formula	space group	method	result
In2AlP3	Cmc21	HSE	cell volume V 571.7 Å³; number of atoms in the cell 24
ScI4	#2	r2SCAN+rVV10	cell volume V 426.9 Å³; number of atoms in the cell 10
Hg2ZnCdSe3Te	#8	r2SCANh	cell volume V 461.6 Å³; number of formula units Z 2
AlN	-	r2SCANh	cell volume V (4 atoms) 41.36 Å³